DFT results

formula  symmetry  method  remark  result
trigonal RuMn2C6N6  P-31m, no. 162  HSE06 hybrid DFT  -  net magnetic moment 0.00 μB/formula unit
orthorhombic AlYN2  Pna2_1, no. 33  r2SCAN meta-GGA  -  magnetic moment 0.00 μB per formula unit
orthorhombic Cu2Ag2Co  Fmmm, no. 69  HSE06 hybrid DFT  another spin order may be lower  total magnetic moment 1.83 μB/formula unit
monoclinic CuRb2HS2  P2_1/m, no. 11  r²SCAN+rVV10  -  magnetic moment per formula unit 0.00 μB
FeGa2  Pmmm  DFT (PBEsol)  -  magnetic moment per formula unit 0.00 μB
Ta2Co21B6  Fm-3m  r2SCAN meta-GGA  -  net moment per formula unit 24.85 μB
K5As2O4(N3)3  Cm  DFT-LDA  -  magnetic moment 0.00 μB per formula unit
Fe6CoAl  P4/mmm  mBEEF  -  net magnetic moment 16.76 μB/formula unit
cubic Al7Cu16Ca6  Fm-3m, no. 225  r2SCAN meta-GGA  -  net moment 0.00 μB per formula unit
tetragonal Be3BaNaAs3  P4/nmm, no. 129  r²SCAN+rVV10  -  net magnetic moment 0.00 μB/formula unit
monoclinic Ni2Pt2Mn  C2/m, no. 12  r2SCAN meta-GGA  not the ground state  net moment 6.21 μB per formula unit
Hf4NiBi2  I4/mcm  DFT (PBE)  -  net moment 0.00 μB per formula unit
Th3Zr3CN5  Cm  r2SCAN meta-GGA  -  net magnetic moment 0.00 μB per formula unit
trigonal Ni9Pt2Mn  P-3m1, no. 164  LDA (VWN)  another spin order may be lower  total spin moment 9.23 μB/formula unit
triclinic Ag4Ru  P-1, no. 2  DFT (PBE)  not the ground state  total magnetic moment 0.00 μB/formula unit
orthorhombic GaCu5Pd2  Pbam, no. 55  r2SCAN meta-GGA  -  net magnetic moment 0.00 μB per formula unit